Simulation summary

| Crystal | Symmetry | Case | Method | Remark | Result | lab value |
|---|---|---|---|---|---|---|
| a-Sb12Te88 | - | - | r2SCAN+rVV10 | a learned potential made the glass | density 5.88 g/cm³ | - |
| InGa3Te4 | P21/c | - | r2SCAN+rVV10 | - | density 5.46 g/cm³; cohesive energy 3.13 eV/atom | - |
| K5Sr2O2 | P4/mmm | - | BEEF-vdW | - | density 1.48 g/cm³; states at Fermi level 0.46 per eV per atom | - |
| Li2FeW2O8 | P-1 | - | r2SCAN+U | - | density 6.79 g/cm³; energy above competing phases -7 meV/atom | - |
| Bi4As2S3 | P-3m1 | - | r2SCAN+rVV10 | - | density 7.37 g/cm³; energy above competing phases 39 meV/atom; cohesive energy 3.07 eV/atom; states at Fermi level 0.07 per eV per atom | - |
| Sr2CuF8 | C2/m | - | r²SCAN | - | density 4.65 g/cm³ | - |
| YPtSe | P4/nmm | - | r2SCAN+rVV10 | - | density 9.46 g/cm³; energy above competing phases 116 meV/atom; cohesive energy 5.96 eV/atom; states at Fermi level 0.23 per eV per atom | - |
| Sc2Ti2O7 | C2/m | - | r²SCAN | - | density 3.43 g/cm³; cohesive energy 6.95 eV/atom | - |
| RbSmO2 | R-3m | - | r²SCAN | - | density 6.12 g/cm³; energy above competing phases -111 meV/atom | - |
| ZnAu2SiS4 | P-42c | - | r2SCAN+rVV10 | - | density 4.81 g/cm³; energy above competing phases 132 meV/atom; cohesive energy 3.72 eV/atom | - |
| Ag2ZnIn | Cmcm | - | r2SCAN+rVV10 | - | density 9.42 g/cm³; energy above competing phases 30 meV/atom; cohesive energy 2.69 eV/atom; states at Fermi level 0.23 per eV per atom | - |
| Sn3Si2 | R3m | - | r²SCAN | - | density 4.765 g/cm³; mean distance to the nearest neighbour 2.576 Å; lattice constant a 4.334 Å; lattice constant c 53.01 Å; mean distance from Si to its 4 nearest neighbours 2.596 Å | - |
| amorphous Ge39Se54Te7 | - | - | r2SCAN+rVV10 | a learned potential made the glass | density 4.49 g/cm³ | - |
| Na3Mg2Sn | I41/amd | nonmagnetic calculation | r²SCAN | - | density 2.58 g/cm³; cohesive energy 1.77 eV/atom; states at Fermi level 0.149 per eV per atom | - |
| Ca6As2Se3 | C2/m | - | r²SCAN | - | density 3.21 g/cm³; energy above competing phases 89 meV/atom; cohesive energy 4.16 eV/atom | - |
| Li4CoFeS4 | Pc | - | r²SCAN | - | density 2.62 g/cm³; energy above competing phases 98 meV/atom; cohesive energy 3.78 eV/atom; states at Fermi level 0.28 per eV per atom | - |
| AuNiSn | P4/nmm | - | r²SCAN | - | density 11.99 g/cm³; mean distance to the nearest neighbour 2.676 Å; lattice constant a 4.081 Å; lattice constant c 6.228 Å; mean distance from the Au site to its 9 nearest neighbours 2.782 Å | - |
| RbCaCl3 | R-3c | - | r2SCAN+rVV10 | - | density 2.60 g/cm³; energy above competing phases 8 meV/atom; cohesive energy 4.03 eV/atom | - |
| ScAlO3 perovskite | Pnma | - | r²SCAN | - | density 4.29 g/cm³; energy above competing phases 15 meV/atom; cohesive energy 6.80 eV/atom | density = 4.28 g/cm³ (perovskite) |
| LiCr2Mo3O12 | P-1 | - | r2SCAN+U | - | density 3.99 g/cm³; energy above competing phases 52 meV/atom | - |
| GaAlAs2O8 | P-1 | - | r2SCAN+rVV10 | - | density 5.75 g/cm³; energy above competing phases 19 meV/atom; cohesive energy 4.93 eV/atom | - |
| Ta2MoRh | P4/mmm | - | r²SCAN | - | density 14.31 g/cm³; mean distance to the nearest neighbour 2.757 Å; lattice constant a 3.218 Å; lattice constant c 6.283 Å; mean distance from the Rh site to its 8 nearest neighbours 2.780 Å | - |
| a-Al0.52Hf0.32Si0.16OxNy (N/(N+O) = 0.1) | - | - | r2SCAN+rVV10 | a learned potential made the glass | density 5.47 g/cm³ | - |
| LaMgPd | P-62m | - | r²SCAN | - | density 6.21 g/cm³; energy above competing phases -9 meV/atom; cohesive energy 3.91 eV/atom; states at Fermi level 0.72 per eV per atom | - |
| Ba3MnSb2O9 | C2/c | - | r2SCAN+U | - | density 6.40 g/cm³ | - |
| InNb8P4Se8 | P-6m2 | - | r2SCAN+rVV10 | - | density 6.14 g/cm³; cohesive energy 5.39 eV/atom; states at Fermi level 0.359 per eV per atom | - |
| Zr2PtSi2 | C2/m | - | r²SCAN | - | density 8.42 g/cm³; energy above competing phases 40 meV/atom; cohesive energy 6.37 eV/atom; states at Fermi level 0.46 per eV per atom | - |
| Ti3VIn2N2 | P3m1 | - | r²SCAN | - | density 6.69 g/cm³ | - |
| GaTaO4 | F-43m | - | PBEsol | - | density 3.479 g/cm³; mean distance to the nearest neighbour 1.821 Å; lattice constant a 8.438 Å; mean distance from the Ta site to its 4 nearest neighbours 1.836 Å | - |
| Co2Ga2Ge | P-3m1 | - | r²SCAN | - | density 8.25 g/cm³; energy above competing phases 16 meV/atom; cohesive energy 3.95 eV/atom; states at Fermi level 0.61 per eV per atom | - |
| V3Re4N6 | P-6m2 | - | r²SCAN | - | density 12.75 g/cm³; energy above competing phases 45 meV/atom; cohesive energy 6.24 eV/atom; states at Fermi level 0.24 per eV per atom | - |
| Y2NiN2 | I4/mmm | - | PBEsol | - | density 6.308 g/cm³; mean distance to the nearest neighbour 2.030 Å; lattice constant a 3.424 Å; lattice constant c 11.88 Å; mean distance from the Ni site to its 2 nearest neighbours 1.861 Å | - |